Q: What does r2SCAN meta-GGA give for BiMgPt (F-43m)?
A: The reflectance dip wavelength is 600 nm and the reflectance at the dip minimum is 31 %.

Task: estimate the r2SCAN meta-GGA result for MoNb₂Sb (Ama2).
Answer: Sb quadrupolar coupling magnitude 34.7 MHz and frequency of the uppermost Sb NQR line 10.2 MHz

Task: estimate the r2SCAN+rVV10 result for C8H10Li4O13 (C2221).
Answer: bulk modulus K 34 GPa

Q: What does r2SCAN meta-GGA give for GaAl (C2/m)?
A: The CIE L* is 98, the CIELAB a* is 0.00, the CIELAB b* is 0.00 and the metric chroma C*_ab is 0.00.